Within r2SCAN, MnPd8As2 (space group Cm) is found to have a nearest neighbours (Pd–As) of 2.47 Å and a nearest neighbours (Mn–Pd) of 2.63 Å.
Ta14NbRh (space group Cmmm) was studied in r2SCAN, where its nearest neighbours (Ta–Nb) equals 2.80 Å, its nearest neighbours (Ta–Rh) equals 2.80 Å and its nearest neighbours (Ta–Ta) equals 2.83 Å.
the barium strontium palladium arsenide BaSrPd2As4 (space group Amm2) was studied in r2SCAN, where its nearest neighbours (Pd–As) equals 2.50 Å, its nearest neighbours (Sr–As) equals 3.32 Å and its nearest neighbours (Ba–As) equals 3.38 Å.
the strontium zinc silicide Sr2ZnSi (space group Amm2) was studied in r2SCAN, where its nearest neighbours (Zn–Si) equals 2.53 Å, its nearest neighbours (Sr–Zn) equals 3.23 Å and its nearest neighbours (Sr–Si) equals 3.31 Å.